Simulation summary

Formula; Space group; Theory; Result
Na3Ca(CO3)(PO4); P2_1/m; r2SCAN; "electron effective mass m_n* (density of states) 0.64 m₀; N_c at 300 K 1.3e+19 per cm³; ΔE to next CB 1.21 eV; effective mass of a hole (m*_h) 6.9 m₀; hole DOS mass m_dh 11 m₀; VB effective density of states at 300 K 9.4e+20 per cm³"
K2CuGeBr5; Cmc2_1; r2SCAN+rVV10; "electron effective mass m_n* (density of states) 1.7 m₀; N_c at 300 K 5.7e+19 per cm³; ΔE to next CB 0.07 eV; effective mass of a hole (m*_h) 2.6 m₀; hole DOS mass m_dh 4.8 m₀; VB effective density of states at 300 K 2.7e+20 per cm³"
Cs4PCl; R-3m; r2SCAN+rVV10; "electron effective mass m_n* (density of states) 0.26 m₀; N_c at 300 K 3.4e+18 per cm³; ΔE to next CB 1.10 eV; effective mass of a hole (m*_h) 2.9 m₀; hole DOS mass m_dh 7.8 m₀; VB effective density of states at 300 K 5.4e+20 per cm³"
CaAl2Se4; I422; r2SCAN+rVV10; "electron effective mass m_n* (density of states) 0.75 m₀; N_c at 300 K 1.6e+19 per cm³; ΔE to next CB 0.93 eV; effective mass of a hole (m*_h) 0.86 m₀; hole DOS mass m_dh 2.0 m₀; VB effective density of states at 300 K 7e+19 per cm³"
Ce3FeAlS7; P6_3; r2SCAN; "electron effective mass m_n* (density of states) 8.2 m₀; N_c at 300 K 5.8e+20 per cm³; ΔE to next CB (same spin) 0.20 eV; energy separation to the opposite-spin conduction band minimum 0.01 eV; hole DOS mass m_dh 20 m₀; VB effective density of states at 300 K 2.3e+21 per cm³"
Tl3OI; P6_3/mmc; r2SCAN+rVV10; "electron effective mass m_n* (density of states) 1.1 m₀; N_c at 300 K 2.8e+19 per cm³; ΔE to next CB 0.11 eV; effective mass of a hole (m*_h) 0.42 m₀; hole DOS mass m_dh 0.92 m₀; VB effective density of states at 300 K 2.2e+19 per cm³"
C4H16Cl4N2O2Pd; P21/c; r2SCAN+rVV10; "electron effective mass m_n* (density of states) 23 m₀; N_c at 300 K 2.8e+21 per cm³; ΔE to next CB 0.00 eV; effective mass of a hole (m*_h) 6.9 m₀; hole DOS mass m_dh 7.3 m₀; VB effective density of states at 300 K 4.9e+20 per cm³"
RbGaGeSe3; Cmcm; r2SCAN+rVV10; "electron effective mass m_n* (density of states) 0.53 m₀; N_c at 300 K 9.7e+18 per cm³; ΔE to next CB 0.11 eV; effective mass of a hole (m*_h) 0.33 m₀; hole DOS mass m_dh 0.64 m₀; VB effective density of states at 300 K 1.3e+19 per cm³"
RbCaBiCl6; P-31c; r2SCAN+rVV10; "electron effective mass m_n* (density of states) 4.4 m₀; N_c at 300 K 2.3e+20 per cm³; ΔE to next CB 0.00 eV; effective mass of a hole (m*_h) 18 m₀; hole DOS mass m_dh 19 m₀; VB effective density of states at 300 K 2.1e+21 per cm³"
C3H10CdNO7P; Cc; r2SCAN+rVV10; "electron effective mass m_n* (density of states) 1.5 m₀; N_c at 300 K 4.6e+19 per cm³; ΔE to next CB 0.00 eV; effective mass of a hole (m*_h) 8.8 m₀; hole DOS mass m_dh 12 m₀; VB effective density of states at 300 K 9.9e+20 per cm³"
CaF2; Pnma; r2SCAN; "electron effective mass m_n* (density of states) 0.64 m₀; N_c at 300 K 1.3e+19 per cm³; ΔE to next CB 0.04 eV; effective mass of a hole (m*_h) 4.9 m₀; hole DOS mass m_dh 6.2 m₀; VB effective density of states at 300 K 3.8e+20 per cm³"
Ca2Al2O5; Fmmm; r2SCAN; "electron effective mass m_n* (density of states) 0.48 m₀; N_c at 300 K 8.4e+18 per cm³; ΔE to next CB 1.92 eV; effective mass of a hole (m*_h) 1.3 m₀; hole DOS mass m_dh 2.9 m₀; VB effective density of states at 300 K 1.3e+20 per cm³"
K2ReBr5Cl; I4mm; r2SCAN+rVV10; "electron effective mass m_n* (density of states) 2.4 m₀; N_c at 300 K 9.6e+19 per cm³; ΔE to next CB (same spin) 0.12 eV; effective mass of a hole (m*_h) 1.7 m₀; hole DOS mass m_dh 2.8 m₀; VB effective density of states at 300 K 1.2e+20 per cm³"
CsTlPuO4; Imma; r2SCAN; "electron effective mass m_n* (density of states) 9.3 m₀; N_c at 300 K 7.1e+20 per cm³; ΔE to next CB (same spin) 0.00 eV; effective mass of a hole (m*_h) 4.8 m₀; hole DOS mass m_dh 9.6 m₀; VB effective density of states at 300 K 7.4e+20 per cm³"
BaVWO6; C2; r2SCAN+U; "electron effective mass m_n* (density of states) 7.8 m₀; N_c at 300 K 5.5e+20 per cm³; ΔE to next CB (same spin) 0.23 eV; energy separation to the opposite-spin conduction band minimum 0.62 eV; effective mass of a hole (m*_h) 12 m₀; hole DOS mass m_dh 9.9 m₀"
C18H14ClNO2; P2_1; r2SCAN+rVV10; "electron effective mass m_n* (density of states) 13 m₀; N_c at 300 K 1.2e+21 per cm³; ΔE to next CB 0.00 eV; effective mass of a hole (m*_h) 8.6 m₀; hole DOS mass m_dh 9.5 m₀; VB effective density of states at 300 K 7.4e+20 per cm³"
Li2Mn(SO4)2; P2_1/c; r2SCAN+U; "electron effective mass m_n* (density of states) 1.0 m₀; N_c at 300 K 2.7e+19 per cm³; ΔE to next CB (same spin) 0.16 eV; effective mass of a hole (m*_h) 33 m₀; hole DOS mass m_dh 18 m₀; VB effective density of states at 300 K 1.9e+21 per cm³"
Mg2GeSe4; I-42m; r2SCAN+rVV10; "electron effective mass m_n* (density of states) 0.76 m₀; N_c at 300 K 1.7e+19 per cm³; ΔE to next CB 1.39 eV; effective mass of a hole (m*_h) 2.0 m₀; hole DOS mass m_dh 5.3 m₀; VB effective density of states at 300 K 3e+20 per cm³"
Na2LuF6; P1; r2SCAN; "electron effective mass m_n* (density of states) 18 m₀; N_c at 300 K 1.9e+21 per cm³; ΔE to next CB (same spin) 0.03 eV; hole DOS mass m_dh 26 m₀; VB effective density of states at 300 K 3.4e+21 per cm³; ΔE to next VB (same spin) 0.00 eV"
glaserite-type K3HoV2O8; -; r2SCAN; "electron effective mass m_n* (density of states) 2.8 m₀; N_c at 300 K 1.2e+20 per cm³; ΔE to next CB 0.00 eV; effective mass of a hole (m*_h) 3.3 m₀; hole DOS mass m_dh 9.5 m₀; VB effective density of states at 300 K 7.3e+20 per cm³"
antifluorite Li6CoO4; -; r2SCAN+U; "electron effective mass m_n* (density of states) 5.4 m₀; N_c at 300 K 3.2e+20 per cm³; ΔE to next CB (same spin) 0.00 eV; effective mass of a hole (m*_h) 5.8 m₀; hole DOS mass m_dh 4.7 m₀; VB effective density of states at 300 K 2.6e+20 per cm³"
C26H10F2N4S2; P-1; r2SCAN+rVV10; "electron effective mass m_n* (density of states) 2.6 m₀; N_c at 300 K 1.1e+20 per cm³; ΔE to next CB 2.32 eV; effective mass of a hole (m*_h) 3.3 m₀; hole DOS mass m_dh 4.5 m₀; VB effective density of states at 300 K 2.4e+20 per cm³"
ordered Ba2Sr0.75Ca0.25WO6; P-1; r2SCAN; "electron effective mass m_n* (density of states) 1.2 m₀; N_c at 300 K 3.3e+19 per cm³; ΔE to next CB 0.01 eV; effective mass of a hole (m*_h) 6.5 m₀; hole DOS mass m_dh 7.8 m₀; VB effective density of states at 300 K 5.5e+20 per cm³"
MnSeO4·5H2O; P-1; r2SCAN+U+rVV10; "electron effective mass m_n* (density of states) 0.42 m₀; N_c at 300 K 6.9e+18 per cm³; ΔE to next CB (same spin) 0.81 eV; energy separation to the opposite-spin conduction band minimum 0.06 eV; effective mass of a hole (m*_h) 13 m₀; hole DOS mass m_dh 7.4 m₀"